First-principles data

At the r²SCAN level, platinum(II) sulfate (C2/c) shows a magnetic moment per formula unit of 0.00 μB.

According to r²SCAN, HfIr (Pnma) has a total spin moment of 0.00 μB/formula unit.

At the r²SCAN level, Cu8MnSn3Se4S8 (Cm) (remark: the magnetic order is undecided) shows a magnetic moment of 3.48 μB/formula unit.

According to B3LYP, Ca7Zn24SnO32 (P1) has a magnetic moment per formula unit of 0.00 μB.